Within r2SCAN, orthorhombic LiLaO2 (Pca2_1) is found to have a unit-cell volume (Z = 4) of 207.4 Å³.
orthorhombic Sr2AgMg (Amm2) was studied in r2SCAN, where its conventional cell volume equals 284.4 Å³ and its number of atoms in the cell equals 8.
Within r2SCAN+D4, tetragonal BaMn2Sb2 (I4/mmm) is found to have a conventional cell volume of 277.2 Å³ and a number of formula units Z of 2.
monoclinic Ti2NbO5N (P2_1/c) was studied in r2SCAN, where its volume of the conventional unit cell (Z = 4) equals 361.8 Å³.
B2 LuZn was studied in CHGNet 0.3.0 (machine-learned potential), where its conventional cell volume equals 42.94 Å³ and its number of formula units Z equals 1.
rhombohedral KLi2As (R3m) was studied in PBEsol, where its unit-cell volume (hexagonal axes, Z = 3) equals 298.6 Å³.
Within r2SCAN+rVV10, triclinic C12H19NNiSi (P-1) is found to have a unit cell volume (Z = 2) of 620.2 Å³.
Within r2SCAN, ScHf4N5 (I4/m) is found to have a cell volume V (20 atoms) of 230.4 Å³.
CsRb4F5 (C2/m) was studied in r2SCAN+rVV10, where its unit-cell volume equals 453.6 Å³, its number of atoms in the cell equals 20 and its volume per atom equals 22.68 Å³.
orthorhombic CaBiFeO4 (Pbca) was studied in r2SCAN+U, where its volume of the unit cell (56 atoms) equals 893.2 Å³ and its volume per atom equals 15.95 Å³.
Within HSE06, trigonal ordered Cs0.5Na0.5TlBeF4 (P-3m1) is found to have a unit cell volume (14 atoms) of 228.6 Å³.
Within PBEsol, tetragonal Nb2Co (I4/mcm) is found to have a conventional cell volume (Z = 4) of 180.8 Å³.
Within SevenNet-l3i5 (machine-learned potential), tetragonal Pb2Hg3Te5 (I-4m2) is found to have a volume of the conventional unit cell of 831.6 Å³, a number of atoms in the cell of 20 and a volume per atom of 41.58 Å³.
trigonal MnRhGa (P3m1) was studied in r2SCAN, where its cell volume V equals 124.6 Å³, its number of formula units Z equals 3 and its volume per atom equals 13.84 Å³.
LiAsSe2 (C2/m) was studied in PET-MAD-S 1.6 (machine-learned potential), where its volume of the unit cell (Z = 4) equals 358.7 Å³.
PdAu2In (P4/mmm) was studied in PBEsol, where its cell volume V (Z = 1) equals 68.07 Å³.
cubic copper (Fm-3m) was studied in r2SCAN, where its unit cell volume equals 46.04 Å³ and its number of atoms in the cell equals 4.
orthorhombic Ba4Cu3AuAs4 (Imm2) was studied in MACE-MPA-0 (machine-learned potential), where its unit cell volume equals 631.7 Å³ and its number of atoms in the cell equals 24.
Within BEEF-vdW, monoclinic TlZrS2Cl (P2_1/m) is found to have a unit cell volume of 281.3 Å³ and a number of atoms in the cell of 10.
rock-salt indium monoselenide was studied in LDA, where its unit cell volume (Z = 4) equals 190.7 Å³ and its volume per atom equals 23.84 Å³.
Rb3LiPu2O6 (C2/m) was studied in r2SCAN, where its volume of the conventional unit cell equals 410.2 Å³ and its number of formula units Z equals 2.
cubic antiperovskite Sr3SbN was studied in r2SCAN, where its unit cell volume (Z = 1) equals 139.3 Å³ and its volume per atom equals 27.87 Å³.
triclinic In2SnTe5 (P1) was studied in LDA, where its unit cell volume equals 293.7 Å³ and its number of atoms in the cell equals 8.
Within PBEsol, tetragonal NpPSe (P4/nmm) is found to have a conventional cell volume of 117.4 Å³, a number of formula units Z of 2 and a volume per atom of 19.56 Å³.
Within r2SCAN, monoclinic CoPdSi2 (P2_1) is found to have a cell volume of 97.94 Å³, a number of atoms in the cell of 8 and a volume per atom of 12.24 Å³.
hexagonal CrRuP (P-62m) was studied in PBE, where its cell volume V (9 atoms) equals 118.5 Å³ and its volume per atom equals 13.17 Å³.
rhombohedral gallium germanium telluride (R-3m) was studied in r2SCAN+rVV10, where its unit cell volume (hexagonal axes, Z = 6) equals 500.0 Å³.
Mo4Pd (Fmmm) was studied in r2SCAN, where its conventional cell volume equals 308.6 Å³, its number of atoms in the cell equals 20 and its volume per atom equals 15.43 Å³.
tetragonal RuIn3 (P4_2/mnm) was studied in AM05, where its cell volume V (Z = 4) equals 352.0 Å³ and its volume per atom equals 22.00 Å³.
CsCl-type TmTl was studied in PBE, where its cell volume V (Z = 1) equals 53.22 Å³.
Within PET-MAD-S 1.6 (machine-learned potential), orthorhombic GaBP2 (Pmc2_1) is found to have a unit cell volume (Z = 2) of 124.5 Å³.
Cu5Ni3 (Cmmm) was studied in r2SCAN, where its unit-cell volume (16 atoms) equals 176.4 Å³.